Calculated properties

Ti2BaNa4Si10B2O30 (space group P-1)
functional: r2SCAN
magnetic moment: 0.00 μB/formula unit

magnesium zinc nitride Mg8ZnN6 (space group C2/m)
functional: r2SCAN
total spin moment: 0.00 μB/formula unit

magnesium vanadium fluoride MgVF4 (space group Cmmm)
functional: r2SCAN+U
magnetic moment: 0.00 μB/formula unit

Y3GeO7 (space group C2221)
functional: r2SCAN
remark: the magnetic order is undecided
net magnetic moment: 1.00 μB/formula unit

molybdenum silicide MoSi (space group P4/nmm)
functional: r2SCAN
net magnetic moment: 0.00 μB per formula unit

intermetallic Mg2GdNi9 (space group R-3m)
functional: MS-B86bl
remark: doubtful
total spin moment per formula unit: 10.00 μB

intermetallic NiRhIr4 (space group P4/mmm)
functional: r2SCAN
net moment per formula unit: 0.00 μB

intermetallic MnPd3Ag4 (space group Immm)
functional: PBEsol
remark: another spin order may be lower
magnetic moment: 4.53 μB/formula unit

EuBO3 (space group P212121)
functional: r2SCAN
net moment: 6.0 μB per formula unit

PdSiS (space group Pca21)
functional: r2SCAN+rVV10
magnetic moment per formula unit: 0.00 μB

HfScN2Cl (space group P3m1)
functional: r2SCAN+rVV10
net magnetic moment per formula unit: 0.00 μB

MnSn2TaO8 (space group Cmmm)
functional: AM05
remark: other calculations of this phase find no net moment
total magnetic moment: 4.00 μB/formula unit

vanadium nickel antimonide V3NiSb5 (space group Fmmm)
functional: r2SCAN+rVV10
magnetic moment per formula unit: 0.00 μB

Ti3Si3As2Te (space group Pmmn)
functional: r2SCAN
magnetic moment per formula unit: 0.00 μB

aluminum sulfide AlS (space group R-3m)
functional: optB86b-vdW
total magnetic moment: 0.00 μB per formula unit

Ag2MnV3O8 (space group R3m)
functional: RPBE
remark: not the ground state
total spin moment: 8.00 μB/formula unit

yttrium hafnium nitride YHf2N2 (space group Immm)
functional: r2SCAN
net moment per formula unit: 0.00 μB

uranium iron germanide U3Fe4Ge4 (space group Immm)
functional: r2SCAN
magnetic moment per formula unit: 2.34 μB

CsNaLi2N12 (space group C2/m)
functional: r2SCAN
total spin moment per formula unit: 0.00 μB

lanthanum cobalt aluminum carbide La2Co2AlC (space group Immm)
functional: r2SCAN
net magnetic moment: 0.00 μB per formula unit

AlBiTiScO6 (space group R3)
functional: PBEsol
remark: another spin order may be lower
magnetic moment: 0.66 μB/formula unit

nickel bismuth sulfide Ni2BiS (space group P-6m2)
functional: r2SCAN
remark: the magnetic order is undecided
net moment: 0.43 μB/formula unit

Na2PtCl4 (space group P4/m)
functional: r2SCAN
total magnetic moment: 0.00 μB per formula unit

NH4InSeS (space group C2)
functional: r2SCAN+rVV10
net magnetic moment per formula unit: 0.00 μB

AgCuNiO2 (space group Pnma)
functional: r2SCAN
remark: another spin order may be lower
total spin moment: 1.89 μB/formula unit

Cu3Ag (space group P4/nmm)
functional: r2SCAN
total spin moment: 0.00 μB/formula unit

scandium niobium nitride Sc4NbN5 (space group I4/m)
functional: r2SCAN
total spin moment: 0.00 μB per formula unit

CdMg2Li6Si3Te12 (space group I-4)
functional: r2SCAN
total spin moment per formula unit: 0.00 μB

cadmium manganese chloride Cd5Mn3Cl16 (space group Cm)
functional: r2SCAN+U+rVV10
magnetic moment: 5.00 μB per formula unit

intermetallic RhCo7 (space group Fm-3m)
functional: r2SCAN
magnetic moment: 14.26 μB per formula unit

Hf3Ta2Si3B (space group P63/mcm)
functional: r2SCAN
magnetic moment: 0.00 μB/formula unit

cerium sulfide CeS (space group Fm-3m)
functional: vdW-DF3-opt2
net moment: 0.00 μB per formula unit